Computed values

Q: What does DFT (r2SCAN) give for Pd9Ni5Ca18Li4N9 (Pmmm)?
A: The magnetization M is 0.00 Bohr magnetons per atom.

Q: What does DFT (r2SCAN) give for CoVNb (Amm2)?
A: The magnetization M is 0.00 Bohr magnetons per atom.